We ran LDA on niobium oxide (NbO) (Pm-3m) and found that its frequency of the lowest Γ-point optical mode (negative values denote imaginary frequencies) is 170.1 cm-1.